| Formula | Space group | Theory | E_coh (AFQMC) [eV per atom] | Fraction of the cohesive energy due to electron correlation [%] | observed |
|---|---|---|---|---|---|
| InAsS4 | I-4, #82 | AFQMC on cohesion (with the RPA's size correction) | 3.27 | 53.2 | - |
| magnesium aluminate spinel | Fd-3m, #227 | AFQMC on cohesion (with the RPA's size correction) | 6.16 | 29 | cohesive energy 6.101 eV per atom |